BaAuZnGe2 [I-4m2] | r2SCAN meta-GGA | computed band gap 0.00 eV
Ba11Ta6S26 [P1, no. 1] | r2SCAN+rVV10 | avg. Bader charge (Ba) 1.53 e | avg. Bader charge (Ta) 2.17 e | avg. Bader charge (S) -1.15 e
NbMoRuCo [F-43m, no. 216], -2.4% uniaxial strain parallel to [111] | DFT (PBEsol) | DOS within ~0.2 eV of EF 1.474 states/eV per atom | mean Fermi velocity ⟨vF⟩ 1.882 10⁵ m/s | DOS spin polarization near EF -26.71 % | max. atomic spin moment ms 0.340 Bohr magnetons | ΔE vs. the undeformed cell 5.613 meV/atom | σ (uniaxial, tension positive) -6.541 GPa
SrCa2Ni2 [C2/c] | r2SCAN meta-GGA | V/N 27.9 Å^3/atom
Ag2BeGeO4 [I-4, no. 82] | r2SCAN + SOC (remark: The undoped crystal's own electrons and holes change the coefficient by 10 μV/K or more up to 10¹⁹ per cm³ at 900 K, and the second set's often at heavier doping and lower temperature too. Those values, of which some even have their sign reversed, hang on the gap, and on giving electrons and holes the same relaxation time. r2SCAN usually makes a gap too narrow. HSE06 gives these bands a gap of 2.16 eV) | ni(600 K) 1.2e+16 cm^-3 | ni(900 K) 5.8e+17 cm^-3
AgHg2BSe4 [I-4, no. 82] | r2SCAN + SOC (remark: The undoped crystal's own electrons and holes change the coefficient by 10 μV/K or more up to 10¹⁸ per cm³ at 300 K, up to 10¹⁹ at 600 K and up to 10²⁰ at 900 K, and the second set's often at heavier doping and lower temperature too. Those values, of which some even have their sign reversed, hang on the gap, and on giving electrons and holes the same relaxation time. r2SCAN usually makes a gap too narrow. HSE06 gives these bands a gap of 0.59 eV) | intrinsic Saa(300 K) -154 μV/K | intrinsic Saa(600 K) -103 μV/K | intrinsic Saa(900 K) -89 μV/K | thermoelectric power of the undoped crystal parallel to the c axis at 300 K -111 μV/K | thermoelectric power of the undoped crystal parallel to the c axis at 600 K -79 μV/K | thermoelectric power of the undoped crystal parallel to the c axis at 900 K -62 μV/K
bismuth scandate (BiScO3) [R3c, no. 161] | r2SCAN shifted to the HSE06 gap + SOC | refractive index perpendicular to the c axis at 589 nm 2.45 | refractive index nc at 589 nm 2.38
ScAl3C3 [P6_3/mmc, no. 194] | r2SCAN meta-GGA | hull distance 0.0 meV/atom | atomization energy per atom 5.87 eV/atom | D_calc 3.32 g/cc